Simulation summary

Crystal, Symmetry, Functional, Result
Cs4Er2InGaBr12, P-1, r²SCAN+rVV10, cell volume V 754.6 Å³; number of atoms in the cell 20
NaRa2O6Br, Fm-3m, TM, cell volume V (40 atoms) 578.2 Å³